[r²SCAN+rVV10, for the best-conducting or the mean polarisation] rhombohedral NaSc4Se5 (space group R-3m) (remark: above a zero of ε1 at 1.80 eV that is too damped to count): lowest plasmon energy for the electric field along the most conductive direction or averaged over directions = 18.23 eV
[r²SCAN, for the best-conducting or the mean polarisation] tetragonal MgGe (space group P4/mmm): lowest plasmon energy for the electric field along the most conductive direction or averaged over directions = 14.67 eV
[r²SCAN+rVV10, for the best-conducting or the mean polarisation] trigonal Li2MgBi2 (space group P-3m1): lowest plasmon energy for the electric field along the most conductive direction or averaged over directions = 10.78 eV
[r²SCAN+rVV10, for the best-conducting or the mean polarisation] AuGe2SbTe4 (space group Cmmm) (remark: above a zero of ε1 at 0.32 eV that is too damped to count): lowest plasmon energy for the electric field along the most conductive direction or averaged over directions = 16.74 eV